DFT results

Formula  Symmetry  Functional  Result
tetragonal CmZnSbO  P4/nmm  r²SCAN  EFG V_zz (Zn) -0.93 ×10²¹ V/m²; η_Q(Zn) 0.00; Zn quadrupolar coupling constant C_Q (absolute value) 2.74 MHz; position of the highest-frequency peak in the zinc NQR spectrum 0.821 MHz; EFG V_zz (Sb) 5.80 ×10²¹ V/m²; η_Q(Sb) 0.00
tetragonal ScZr₂InC  P4/mmm  r²SCAN  EFG V_zz (Sc) -9.50 ×10²¹ V/m²; η_Q(Sc) 0.00; Sc quadrupolar coupling constant C_Q (absolute value) 50.5 MHz; position of the highest-frequency peak in the scandium NQR spectrum 10.8 MHz; EFG V_zz (Zr) -24.4 ×10²¹ V/m²; η_Q(Zr) 0.20
orthorhombic SnVO₄  Cmmm  r²SCAN+U  EFG V_zz (Sn) 5.61 ×10²¹ V/m²; η_Q(Sn) 0.67; EFG V_zz (V) 6.46 ×10²¹ V/m²; η_Q(V) 0.46; V quadrupolar coupling constant C_Q (absolute value) 8.12 MHz; position of the highest-frequency peak in the vanadium NQR spectrum 1.70 MHz
tetragonal LiHgPS₄  I4̄  r²SCAN  EFG V_zz (S) 17.6 ×10²¹ V/m²; η_Q(S) 0.65; S quadrupolar coupling constant C_Q (absolute value) 29.6 MHz; position of the highest-frequency peak in the sulfur NQR spectrum 15.8 MHz
monoclinic Ag₅Ga  C2/m  r²SCAN  EFG V_zz (Ga) -1.16 ×10²¹ V/m²; η_Q(Ga) 0.30; Ga quadrupolar coupling constant C_Q (absolute value) 4.81 MHz; position of the highest-frequency peak in the gallium NQR spectrum 2.44 MHz
orthorhombic Hf₂Zn₃Ga  Pmm2  r²SCAN  EFG V_zz (Ga) 6.15 ×10²¹ V/m²; η_Q(Ga) 0.10; Ga quadrupolar coupling constant C_Q (absolute value) 25.4 MHz; position of the highest-frequency peak in the gallium NQR spectrum 12.7 MHz
C11H17ClO3Pd  P-1  r²SCAN+rVV10  EFG V_zz (Cl) -12.1 ×10²¹ V/m²; η_Q(Cl) 0.23; Cl quadrupolar coupling constant C_Q (absolute value) 23.9 MHz; position of the highest-frequency peak in the chlorine NQR spectrum 12.1 MHz
tetragonal Fr₄O₅Te  I4  r²SCAN+rVV10  EFG V_zz (Fr) -28.8 ×10²¹ V/m²; η_Q(Fr) 0.91; EFG V_zz (Te) 5.12 ×10²¹ V/m²; η_Q(Te) 0.00
orthorhombic FeNi₁₄Al  Amm2  r²SCAN  EFG V_zz (Fe) 1.07 ×10²¹ V/m²; η_Q(Fe) 0.77; EFG V_zz (Al) -0.18 ×10²¹ V/m²; η_Q(Al) 0.94; Al quadrupolar coupling constant C_Q (absolute value) 0.628 MHz; position of the highest-frequency peak in the aluminum NQR spectrum 0.168 MHz
orthorhombic W₂RhB₂  Immm  r²SCAN  EFG V_zz (W) -3.04 ×10²¹ V/m²; η_Q(W) 0.33; EFG V_zz (Rh) 1.61 ×10²¹ V/m²; η_Q(Rh) 0.55; EFG V_zz (B) -0.45 ×10²¹ V/m²; η_Q(B) 0.38
CsBeScSe3  Cmcm  r²SCAN+rVV10  EFG V_zz (Cs) 8.08 ×10²¹ V/m²; η_Q(Cs) 0.83; Cs quadrupolar coupling constant C_Q (absolute value) 0.671 MHz; position of the highest-frequency peak in the cesium NQR spectrum 0.133 MHz; EFG V_zz (Be) -0.27 ×10²¹ V/m²; η_Q(Be) 0.54
monoclinic Ba₂SiS₈O₂₈  P2₁/c  r²SCAN  EFG V_zz (Ba) 4.88 ×10²¹ V/m²; η_Q(Ba) 0.79; Ba quadrupolar coupling constant C_Q (absolute value) 27.8 MHz; position of the highest-frequency peak in the barium NQR spectrum 15.3 MHz; EFG V_zz (Si) 1.08 ×10²¹ V/m²; η_Q(Si) 0.47
monoclinic NdMo₂SbO₉  C2/c  r²SCAN  EFG V_zz (Sb) -40.1 ×10²¹ V/m²; η_Q(Sb) 0.04; Sb quadrupolar coupling constant C_Q (absolute value) 526 MHz; position of the highest-frequency peak in the antimony NQR spectrum 158 MHz
orthorhombic Y₂Zn₂Ga  Cmmm  r²SCAN  EFG V_zz (Y) 3.18 ×10²¹ V/m²; η_Q(Y) 0.71; EFG V_zz (Zn) 5.18 ×10²¹ V/m²; η_Q(Zn) 0.80; Zn quadrupolar coupling constant C_Q (absolute value) 15.3 MHz; position of the highest-frequency peak in the zinc NQR spectrum 4.18 MHz
monoclinic Cs₂Sr₂PuO₆  C2/m  r²SCAN+U  EFG V_zz (Cs) -16.1 ×10²¹ V/m²; η_Q(Cs) 0.16; Cs quadrupolar coupling constant C_Q (absolute value) 1.34 MHz; position of the highest-frequency peak in the cesium NQR spectrum 0.286 MHz; EFG V_zz (Sr) 9.22 ×10²¹ V/m²; η_Q(Sr) 0.10
RbKZrF6  P-31c  r²SCAN  EFG V_zz (Rb) 2.98 ×10²¹ V/m²; η_Q(Rb) 0.00; Rb quadrupolar coupling constant C_Q (absolute value) 9.61 MHz; position of the highest-frequency peak in the rubidium NQR spectrum 4.81 MHz; EFG V_zz (K) 1.78 ×10²¹ V/m²; η_Q(K) 0.00
monoclinic La₆Ge₂PN  P2₁/c  r²SCAN+rVV10  EFG V_zz (Ge) -4.20 ×10²¹ V/m²; η_Q(Ge) 0.96; Ge quadrupolar coupling constant C_Q (absolute value) 19.9 MHz; position of the highest-frequency peak in the germanium NQR spectrum 3.05 MHz; EFG V_zz (P) -0.94 ×10²¹ V/m²; η_Q(P) 0.42
monoclinic Th₃B₂C₃  P2/m  r²SCAN  EFG V_zz (B) -2.20 ×10²¹ V/m²; η_Q(B) 0.23; B quadrupolar coupling constant C_Q (absolute value) 2.16 MHz; position of the highest-frequency peak in the boron NQR spectrum 1.09 MHz
orthorhombic Ni₃Cu₂Ge  Cmmm  r²SCAN  EFG V_zz (Cu) -1.78 ×10²¹ V/m²; η_Q(Cu) 0.29; Cu quadrupolar coupling constant C_Q (absolute value) 9.49 MHz; position of the highest-frequency peak in the copper NQR spectrum 4.81 MHz; EFG V_zz (Ge) 2.42 ×10²¹ V/m²; η_Q(Ge) 0.99
monoclinic Pd₆PtIn  C2/m  r²SCAN  EFG V_zz (In) 0.32 ×10²¹ V/m²; η_Q(In) 0.16; In quadrupolar coupling constant C_Q (absolute value) 6.04 MHz; position of the highest-frequency peak in the indium NQR spectrum 1.00 MHz
tetragonal MnFe₂AuN  P4/mmm  r²SCAN  EFG V_zz (Mn) -3.13 ×10²¹ V/m²; η_Q(Mn) 0.00; Mn quadrupolar coupling constant C_Q (absolute value) 24.9 MHz; position of the highest-frequency peak in the manganese NQR spectrum 7.48 MHz; EFG V_zz (Fe) -2.07 ×10²¹ V/m²
tetragonal VAs  I4₁md  r²SCAN  EFG V_zz (V) 1.62 ×10²¹ V/m²; η_Q(V) 0.02; V quadrupolar coupling constant C_Q (absolute value) 2.04 MHz; position of the highest-frequency peak in the vanadium NQR spectrum 0.436 MHz; EFG V_zz (As) 3.61 ×10²¹ V/m²; η_Q(As) 0.55
trigonal Rb₃Mn₂PdCl₉  P3̄m1  r²SCAN+U+rVV10  EFG V_zz (Mn) 0.014 ×10²¹ V/m²; η_Q(Mn) 0.00; Mn quadrupolar coupling constant C_Q (absolute value) 0.108 MHz; position of the highest-frequency peak in the manganese NQR spectrum 0.032 MHz
hexagonal SrAl₁₂O₁₉  P6₃/mmc  r²SCAN  EFG V_zz (Sr) -1.99 ×10²¹ V/m²; η_Q(Sr) 0.00; Sr quadrupolar coupling constant C_Q (absolute value) 14.7 MHz; position of the highest-frequency peak in the strontium NQR spectrum 2.45 MHz
Na2BiAuCl6  P1  r²SCAN+rVV10  EFG V_zz (Bi) -8.38 ×10²¹ V/m²; Bi quadrupolar coupling constant C_Q (absolute value) 85.5 MHz; position of the highest-frequency peak in the bismuth NQR spectrum 14.2 MHz
trigonal YTiSbO₆  P3̄1c  r²SCAN  EFG V_zz (Y) -1.63 ×10²¹ V/m²; η_Q(Y) 0.00; EFG V_zz (Ti) 1.73 ×10²¹ V/m²; η_Q(Ti) 0.00; Ti quadrupolar coupling constant C_Q (absolute value) 10.3 MHz; position of the highest-frequency peak in the titanium NQR spectrum 2.21 MHz
cubic Sr₄Al₆O₁₂S  I4̄3m  r²SCAN  EFG V_zz (Sr) 0.34 ×10²¹ V/m²; η_Q(Sr) 0.00; Sr quadrupolar coupling constant C_Q (absolute value) 2.47 MHz; position of the highest-frequency peak in the strontium NQR spectrum 0.412 MHz; EFG V_zz (Al) 1.08 ×10²¹ V/m²; η_Q(Al) 0.00
tetragonal LaTeCl  P4/nmm  r²SCAN+rVV10  EFG V_zz (Cl) 4.46 ×10²¹ V/m²; η_Q(Cl) 0.00; Cl quadrupolar coupling constant C_Q (absolute value) 8.81 MHz; position of the highest-frequency peak in the chlorine NQR spectrum 4.40 MHz
triclinic TlCu₂TcCl₈  P1̄  r²SCAN+U+rVV10  EFG V_zz (Tc) -7.44 ×10²¹ V/m²; η_Q(Tc) 0.30; Tc quadrupolar coupling constant C_Q (absolute value) 23.2 MHz; position of the highest-frequency peak in the technetium NQR spectrum 3.84 MHz
rhombohedral Ti₃N₂  R3̄c  r²SCAN  EFG V_zz (Ti) 3.82 ×10²¹ V/m²; η_Q(Ti) 0.79; Ti quadrupolar coupling constant C_Q (absolute value) 22.8 MHz; position of the highest-frequency peak in the titanium NQR spectrum 4.55 MHz; EFG V_zz (N) -0.39 ×10²¹ V/m²; η_Q(N) 0.00
monoclinic Ba₆AgTe₂I₃  C2/m  r²SCAN+rVV10  EFG V_zz (Ag) -0.57 ×10²¹ V/m²; η_Q(Ag) 0.22; EFG V_zz (Te) 3.27 ×10²¹ V/m²; η_Q(Te) 0.06
tetragonal PrNi₂B₂C  I4/mmm  r²SCAN  EFG V_zz (Ni) 3.35 ×10²¹ V/m²; η_Q(Ni) 0.00; Ni quadrupolar coupling constant C_Q (absolute value) 13.1 MHz; position of the highest-frequency peak in the nickel NQR spectrum 6.56 MHz; EFG V_zz (B) -1.22 ×10²¹ V/m²; η_Q(B) 0.00